compound & system & functional & BEEF-vdW error estimate for E$_{ads}$(H) [eV] \\
\hline
CrB-type TaB(010) slab & slab: large & the study of adsorption in BEEF-vdW (on RPBE's structures) & 0.08 \\